Calculations on Tm15H4O15F11 [P3m1] with DFT (r2SCAN) yield a theoretical density of 9.03 g cm⁻³ and an energy above the convex hull of competing phases of 33 meV atom⁻¹.
With r²SCAN+rVV10, we obtain for Zn3HfPN5 [Pna21] a theoretical density of 6.89 g cm⁻³, an energy above the convex hull of competing phases of 30 meV atom⁻¹ and a cohesive energy Ec of 4.75 eV per atom.